Simulation summary

InTeBr (P21/c); r2SCAN+rVV10; principal component of the electric field gradient at the bromine site 31.6 ×10²¹ V/m²; quadrupole asymmetry parameter for bromine 0.02; magnitude of the Br quadrupole coupling constant 236 MHz; highest Br NQR frequency 118 MHz
tetragonal SrIr<sub>2</sub>Si<sub>2</sub> (#139); r2SCAN; formation energy from the elements -0.96 eV/atom
La2Sn2O7 (Fd-3m), Ti substituting for La, 1 in 8; EV93; M<sub>tot</sub> per cell 0.997 μB; largest atomic spin magnetic moment 0.871 μB
Ba2 Cu3 Er1 O6 (P4/mmm, no. 123); r2SCAN; frequency-pressure slope of the highest phonon mode 7.0 cm-1/GPa; Grüneisen parameter of the highest-frequency mode 1.07; min. Grüneisen γ (modes ≥ 50 cm-1) 0.65; incompressibility 96 GPa
monoclinic MgSc<sub>2</sub>TaN<sub>4</sub> (#10), neutral v<sub>N</sub> (next to 2 Mg, 3 Sc and 1 Ta), vs. pure elements, 32 atoms/cell; r2SCAN; defect formation energy 4.10 eV
tetragonal Zr<sub>3</sub>P (#86); r2SCAN; formation energy from the elements -0.94 eV/atom
monoclinic HfO<sub>2</sub> (#12); r2SCAN shifted to the HSE06 gap; refractive index nearly perpendicular to (100) at a wavelength of 589 nm 1.89; principal refractive index at 589 nm (axis inclined 4° to c) 1.94; refractive index for 589 nm light polarised parallel to the b-axis 1.95; vs experimental value: HfO2 (phase not stated): refractive index 1.95 (infrared)
Mg2VIr3 (Cmmm); r2SCAN; interband contribution to ε<sub>2</sub> at 3 eV 27; interband contribution to ε<sub>2</sub> at 5 eV 9.4
WSe<sub>2</sub>(0001) (P6<sub>3</sub>/mmc) grown on MgPdF<sub>6</sub>(0001) (R-3); r2SCAN+rVV10; ideal work of separation (W<sub>sep</sub>) 0.496 J m-2; shortest distance across the interface 2.90 Å; dipole potential step across the interface -3.10 eV
monoclinic In<sub>2</sub>Ta<sub>3</sub>Cl<sub>9</sub> (#12); r2SCAN+rVV10 shifted to the HSE06 gap; calculated blueshift of the absorption onset from the bandgap 0.15 eV; energy at which direct absorption first reaches 10 per micrometre 1.91 eV; direct contribution to the absorption coefficient at 589 nm 45 per μm; limiting efficiency of a 0.5-micrometre-thick solar cell based on the direct absorption spectrum 18.1 %
trigonal CaPdIrO<sub>6</sub> (#163); r2SCAN; Pugh ratio (K/G) 2.25; v<sub>l</sub> 5.27 km/s; transverse speed of sound 2.78 km/s; average elastic wave velocity v<sub>m</sub> 3.11 km/s; T<sub>D</sub> 396 K; minimal lattice thermal conductivity (k<sub>min</sub>) 1.1 W/m·K
La2Rh3IrSb4 (P-4m2); r2SCAN (remark: metallic, and in good metals electrons carry most of the heat); Pugh ratio (K/G) 3.28; v<sub>l</sub> 4.27 km/s; transverse speed of sound 1.99 km/s; average elastic wave velocity v<sub>m</sub> 2.24 km/s; T<sub>D</sub> 239 K; minimal lattice thermal conductivity (k<sub>min</sub>) 0.59 W/m·K